Simulation summary

Formula & Symmetry & Case & experimental value & Theory & Result \\
\hline
Ru2CoAl2 & I4/mmm & (001) surface, 21.1 Å film & - & PBEsol+DMFT & electronic heat capacity coefficient γ 65.65 mJ/(mol K²) \\
orthorhombic AuIr$_5$Zn$_6$ & Immm & - & - & DFT (r2SCAN) & energy above hull 37 meV/atom; cohesive energy 4.19 eV/atom; states at Fermi level 0.34 per eV per atom; unenhanced Sommerfeld coefficient 9.7 mJ/(mol K²); density 15.57 g/cm³; formation energy with spin-orbit coupling -0.190 eV/atom \\
tetragonal InSiZr$_4$ & P4/mcc & - & - & DFT (r2SCAN) & energy above hull 63 meV/atom; cohesive energy 5.50 eV/atom; states at Fermi level 0.81 per eV per atom; unenhanced Sommerfeld coefficient 11.40 mJ/(mol K²); density 6.64 g/cm³ \\
tetragonal ordered InSb$_{0.5}$P$_{0.5}$ & I$\bar{4}$2d & - & - & r2SCAN+rVV10 & isochoric heat capacity (50 K) 18.8 J/(mol K); isochoric heat capacity (100 K) 32.6 J/(mol K); isochoric heat capacity (200 K) 43.4 J/(mol K); isochoric heat capacity (298 K) 46.8 J/(mol K); isochoric heat capacity (600 K) 49.0 J/(mol K); isochoric heat capacity (1000 K) 49.6 J/(mol K) \\
tetragonal As$_2$FeMnSr & I$\bar{4}$m2 & - & - & DFT (r2SCAN) & energy above hull 39 meV/atom; cohesive energy 3.83 eV/atom; states at Fermi level 0.08 per eV per atom; unenhanced Sommerfeld coefficient 0.95 mJ/(mol K²); density 5.56 g/cm³ \\
Zr2TiSi2 & P4/mbm & (100) surface, 3.4 Å film & - & PBEsol+DMFT & electronic heat capacity coefficient γ 26.740 mJ/(mol K²) \\
MoPd & Pmma & - & - & PBEsol+DMFT & electronic heat capacity coefficient γ 4.276 mJ/(mol K²) \\
hexagonal BaGa$_6$Y$_2$ & P6/mmm & - & - & DFT (r2SCAN) & energy above hull 81 meV/atom; cohesive energy 3.66 eV/atom; states at Fermi level 0.47 per eV per atom; unenhanced Sommerfeld coefficient 9.99 mJ/(mol K²); density 5.81 g/cm³ \\
ScZrMoO6 & P42nm & - & - & r2SCAN+U & vibrational entropy (50 K) 8.1 J/(mol K); vibrational entropy (100 K) 35.1 J/(mol K); vibrational entropy (200 K) 103.5 J/(mol K); vibrational entropy (298 K) 164.7 J/(mol K); vibrational entropy (600 K) 299.7 J/(mol K); vibrational entropy (1000 K) 408.6 J/(mol K) \\
tetragonal Au$_3$Ba$_2$Sn$_4$Zn & P$\bar{4}$m2 & - & - & DFT (r2SCAN) & energy above hull 0.0 meV/atom; cohesive energy 3.49 eV/atom; states at Fermi level 0.37 per eV per atom; unenhanced Sommerfeld coefficient 8.6 mJ/(mol K²); density 8.94 g/cm³; formation energy with spin-orbit coupling -0.615 eV/atom \\
monoclinic Ba$_8$S$_4$Se$_3$ & C2/m & - & - & r2SCAN+rVV10 & energy above hull 31 meV/atom; cohesive energy 4.78 eV/atom; states at Fermi level 0.35 per eV per atom; unenhanced Sommerfeld coefficient 12.3 mJ/(mol K²); density 4.49 g/cm³ \\
orthorhombic CaSn$_4$Te$_5$ & Immm & - & - & r2SCAN+rVV10 & isochoric heat capacity (50 K) 155 J/(mol K); isochoric heat capacity (100 K) 217 J/(mol K); isochoric heat capacity (200 K) 240 J/(mol K); isochoric heat capacity (298 K) 245 J/(mol K); isochoric heat capacity (600 K) 248 J/(mol K); isochoric heat capacity (1000 K) 249 J/(mol K) \\
orthorhombic GeN$_4$Zr$_2$ & Pnma & - & - & PET-MAD, harmonic, on a structure that the potential relaxed and DFT didn't & ratio of the lowest phonon gap's upper edge to its lower (1 if there is no gap) by a learned potential 1; zero-point energy by a learned potential 73.6 meV per atom; vibrational entropy at 298 K by a learned potential 122.5 J/(mol K) \\
orthorhombic Hf$_2$ScZr & Imm2 & - & - & DFT (r2SCAN) & energy above hull 17 meV/atom; cohesive energy 5.61 eV/atom; states at Fermi level 0.64 per eV per atom; unenhanced Sommerfeld coefficient 6.00 mJ/(mol K²); density 8.92 g/cm³; formation energy with spin-orbit coupling -0.001 eV/atom \\
Ni2Si & Cmcm & - & Ni2Si (Pnma): density = 7.21 g/cm³ (290 K) & DFT (r2SCAN) & energy above hull 91 meV/atom; cohesive energy 5.10 eV/atom; states at Fermi level 0.55 per eV per atom; unenhanced Sommerfeld coefficient 3.93 mJ/(mol K²); density 7.58 g/cm³ \\
monoclinic Cr$_5$Li$_4$O$_{16}$Ti$_3$ & Cm & - & - & r2SCAN+U, quasi-harmonic to first order, at constant pressure, with the electrons' part, if any & heat capacity at constant pressure at 300 K by r2SCAN+U 515 J/(mol K) \\
tetragonal Bi$_5$La$_9$O$_5$ & P4/n & - & - & r2SCAN+rVV10 & energy above hull 0.0 meV/atom; cohesive energy 5.80 eV/atom; states at Fermi level 0.35 per eV per atom; unenhanced Sommerfeld coefficient 15.6 mJ/(mol K²); density 7.56 g/cm³; formation energy with spin-orbit coupling -2.370 eV/atom \\
hexagonal Er$_3$GaNiS$_7$ & P6$_3$ & - & - & DFT (r2SCAN) & isochoric heat capacity (50 K) 74 J/(mol K); isochoric heat capacity (100 K) 164 J/(mol K); isochoric heat capacity (200 K) 247 J/(mol K); isochoric heat capacity (298 K) 274 J/(mol K); isochoric heat capacity (600 K) 293 J/(mol K); isochoric heat capacity (1000 K) 296 J/(mol K) \\
γ′-Ni$_3$Ti & - & - & Ni3Ti (P63/mmc): heat capacity = 93.5 J/(mol K) (298 K), standard entropy = 104.6 J/(mol K) (298 K) & DFT (PBEsol) & lowest optical phonon at the zone centre (negative if imaginary) 205.0 cm⁻¹; mean linear thermal expansion coefficient at 300 K 9.708 10⁻⁶/K; mean Grüneisen parameter at 300 K 1.837; heat capacity at constant pressure at 300 K 93.32 J/(mol K); entropy at 298.15 K 105.56 J/(mol K) \\
V2Ta3Mo2C7 & R3m & - & - & PBEsol+DMFT & electronic heat capacity coefficient γ 20.80 mJ/(mol K²) \\
monoclinic Ba$_3$Ir$_2$Si$_4$ & C2/m & - & - & DFT (r2SCAN) & energy above hull 82 meV/atom; cohesive energy 5.02 eV/atom; states at Fermi level 0.71 per eV per atom; unenhanced Sommerfeld coefficient 14.94 mJ/(mol K²); density 6.74 g/cm³; formation energy with spin-orbit coupling -0.684 eV/atom \\
Sr6CdZr(BO3)6 & R-3 & - & - & DFT (r2SCAN) & isochoric heat capacity (50 K) 115 J/(mol K); isochoric heat capacity (100 K) 275 J/(mol K); isochoric heat capacity (200 K) 451 J/(mol K); isochoric heat capacity (298 K) 547 J/(mol K); isochoric heat capacity (600 K) 691 J/(mol K); isochoric heat capacity (1000 K) 752 J/(mol K) \\
monoclinic tantalum trisulfide (TaS3) & P2$_1$/m & - & - & r2SCAN+rVV10 & vibrational entropy (50 K) 7.2 J/(mol K); vibrational entropy (100 K) 26.0 J/(mol K); vibrational entropy (200 K) 67.6 J/(mol K); vibrational entropy (298 K) 100.8 J/(mol K); vibrational entropy (600 K) 165.6 J/(mol K); vibrational entropy (1000 K) 215.6 J/(mol K) \\
orthorhombic AuLa$_2$N & Cmcm & - & - & DFT (r2SCAN) & energy above hull 73 meV/atom; cohesive energy 5.16 eV/atom; states at Fermi level 0.66 per eV per atom; unenhanced Sommerfeld coefficient 6.20 mJ/(mol K²); density 9.05 g/cm³; formation energy with spin-orbit coupling -1.147 eV/atom \\